Calculated properties

r2SCAN+rVV10 run on La2(C3H2O6)3·6H2O (R32) finished: average QTAIM charge of La = 2.35 e, average QTAIM charge of H = 0.65 e, average QTAIM charge of C = 1.55 e, average QTAIM charge of O = -1.26 e
HSE06 run on C10H18Cu2N4O10 (P-1), (01-1) surface, ending in H over H, half a plane of H and N, from the bulk band edges finished: VBM depth below vacuum = 6.2 eV
HSE06 run on ordered In₀.₁₂₅Al₀.₈₇₅N (Cm), N vacancy (V_N), site 4b at 0.03 0.27 0.19 (remark: further charges may be stable) finished: PL FWHM (300 K, hole capture, initial charge 0) = 0.56 eV
HSE06 run on Ge₄Se₉ (Pca2₁), Br replacing Se (Br_Se), site 4a at 0.15 0.34 0.48 (remark: further charges may be stable) finished: (+/−) defect level above the top of the valence band = 1.38 eV, (+/−) defect level below the bottom of the conduction band = 0.98 eV